At the r²SCAN level, Ag5SiO4 in Pnnm shows a density of 7.40 g/cc.

According to r2SCAN+rVV10, Cl4GaNa in P212121 has a bulk modulus B_0 of 17 GPa.

At the r2SCAN+rVV10 level, Sr(ClO4)2·9H2O in Cmcm shows an electron effective mass m_e* along the c direction of 0.52 mₑ, a m_e*[010] of 0.54 mₑ and an electron mass parallel to the a-axis of 0.58 mₑ.

At the HSE level, C4H10N10O8P2Zn3 in C2/c shows a calculated energy band gap of 5.53 eV.